Simulation summary

Crystal, Symmetry, Method, Result
Sr3Au4In7, "C2/m, #12", DFT (r2SCAN), volume of the unit cell (28 atoms) 699.4 Å³
LiI (lithium iodide), "P63/mmc, #194", PET-OMAD-S+D3(BJ) (machine-learned potential), volume of the unit cell 94.86 Å³; number of formula units Z 2; volume per atom 23.71 Å³
SnS, F-43m, DFT-PBEsol, cell volume 264.6 Å³; number of formula units Z 4
CaBi3O(PO4)3, P21/m, DFT (r2SCAN), unit cell volume (40 atoms) 580.8 Å³
Sr2La2CuMnO8, "C2/m, #12", r2SCAN+U, cell volume V 742.6 Å³; number of formula units Z 4
Mg2GeSiN4, Pc, DFT (LDA), volume of the conventional unit cell 177.1 Å³; number of formula units Z 2
PbO2 (lead(IV) oxide), "Pnma, #62", hybrid DFT (HSE06), unit cell volume 157.5 Å³; number of formula units Z 4
BaPd2Zn2, "Fddd, #70", DFT (r2SCAN), unit-cell volume 896.4 Å³; number of formula units Z 8